NiCuZnAl (Cmm2)
functional: r²SCAN
unit-cell edge length a: 4.060 angstrom
b-axis length: 4.069 angstrom
lattice parameter c: 5.886 angstrom
D_calc: 7.330 g/cm3
average nearest-neighbor distance: 2.479 angstrom
average distance d_avg from Ni to the 8 nearest atoms: 2.474 angstrom